glassy In2O3-SnO2 (molar ratio 61.3:38.7) / r²SCAN with HSE06's shift (remark: a learned potential made the glass) / refractive index n at λ = 633 nm 2.139